Computed values

We ran DFT-r2SCAN on UNiCaS₃ in Cmcm, #63 and found that its unsigned on-site spin magnetic moment (Ni, w/ SOC) is 0.27 Bohr magnetons, its unsigned on-site spin magnetic moment (U, w/ SOC) is 1.92 Bohr magnetons and its net μ_spin (SOC) is 1.90 μB per formula unit.

We ran DFT-r2SCAN on Nb₄As₃ in Cmcm, #63 and found that its computed E_g is 0.00 eV.

We ran r2SCAN shifted to the HSE06 gap with spin–orbit coupling on Bi2CuInSe5 in Cmc21 and found that its computed absorption onset energy minus bandgap is 0.31 eV, its photon energy at which the direct absorption coefficient reaches 10 μm⁻¹ is 1.47 eV, its direct contribution to the absorption coefficient at 589 nm is 38 per μm and its η_max of an ideal 0.5 μm thick solar cell (direct transitions only) is 18.9 %.

When Al₂GaInP₄ in Cm, #8 (-1.5% biaxial strain in the (001) plane) is calculated with DFT-PBEsol, the lowest zone-centre optic mode frequency (negative when imaginary) is 61.39 1/cm, the relative permittivity ε_r (electronic contribution, averaged over directions) is 9.451 and the polarization-averaged long-wavelength refractive index is 3.074.

We ran SevenNet-l3i5 (machine-learned potential) on ZnNbHfC in P3̄m1, #164 and found that its lowest zone-centre optic mode frequency (negative when imaginary) is 57.28 1/cm.

We ran DFT-r2SCAN on YSeF in R3̄m, #166 and found that its 4d-projected electron count per Y site in the occupied bands is 1.4, its normalized first moment of the occupied Y 4d projected density of states about the VBM is -3.33 eV, its 4p-projected electron count per Se site in the occupied bands is 4.7, its normalized first moment of the occupied Se 4p projected density of states about the VBM is -1.83 eV, its 2p-projected electron count per F site in the occupied bands is 5.6 and its normalized first moment of the occupied F 2p projected density of states about the VBM is -5.29 eV.

When CuFeS in P4/nmm, #129 is calculated with MS-PBEl, the volume is 13.5 A^3/atom.

When an Al-on-Be substitution in BeCd₄Se₅ in I4̄, #82 is calculated with r2SCAN+rVV10 with HSE06 band edges, the transition level ε(+/0) measured from the VBM is 1.95 eV and the transition level ε(+/0) measured down from the CBM is 0.02 eV.

When Nb₂SnO₆ in C2/c, #15 is calculated with DFT-r2SCAN, the specific heat capacity at constant volume c_V (T = 298 K) is 0.435 J/g·K.

We ran HSE06 with spin–orbit coupling on holes in SnICl in Pnma and found that its absolute Seebeck coefficient S(T = 900 K) at doping level N = 1e+18 cm⁻³ is 773 μV K⁻¹, its absolute Seebeck coefficient S(T = 900 K) at doping level N = 1e+19 cm⁻³ is 575 μV K⁻¹, its absolute Seebeck coefficient S(T = 900 K) at doping level N = 1e+20 cm⁻³ is 376 μV K⁻¹ and its absolute Seebeck coefficient S(T = 900 K) at doping level N = 1e+21 cm⁻³ is 179 μV K⁻¹.

We ran r2SCAN with spin–orbit coupling on PaCdLiS₄ in Imma, #74 and found that its spin splitting of the valence band is 0.00 meV, its VB spin-splitting coefficient α is 0.00 eV Å, its SOC-induced conduction-band spin splitting is 0.00 meV and its conduction-band spin-splitting constant α is 0.00 eV Å.

We ran DFT-r2SCAN on Al₂PtPdSr in P4/nmm, #129 and found that its energy width ΔE of the hyperbolic window is 0.00 eV and its average imaginary part of the interband relative permittivity (800–2500 nm) is 41.

When mobile electrons in YBO₃ in Cmcm, #63 is calculated with r2SCAN with spin–orbit coupling, the peak relaxation-time-normalized power factor at room temperature is 11 ×10¹⁰ W/(m K² s), the peak relaxation-time-normalized power factor at 600 K is 26 ×10¹⁰ W/(m K² s) and the peak relaxation-time-normalized power factor at 900 K is 38 ×10¹⁰ W/(m K² s).

When mobile electrons in A-type Y₂O₃ is calculated with r2SCAN with spin–orbit coupling, the peak relaxation-time-normalized power factor at room temperature is 7.3 ×10¹⁰ W/(m K² s), the peak relaxation-time-normalized power factor at 600 K is 22 ×10¹⁰ W/(m K² s) and the peak relaxation-time-normalized power factor at 900 K is 47 ×10¹⁰ W/(m K² s).

When NbLi₇O₆ in R3, #146 is calculated with r2SCANh (remark: without LO-TO splitting), the highest-frequency Γ mode without LO–TO splitting is 752 1/cm.

When La3Rh7As4 in C2/m is calculated with DFT-r2SCAN, the DOS at the Fermi level is 0.64 per eV per atom.